We ran DFT (LDA) on As [P-3m1] (remark: doubtful: it relaxed to a cell whose proportions differ from the given one's by over 8%) and found that its density of states within about 0.4 eV of the Fermi energy is 0.187 states/eV per atom and its maximum phonon frequency at Γ (simulation cell) is 287.2 cm⁻¹.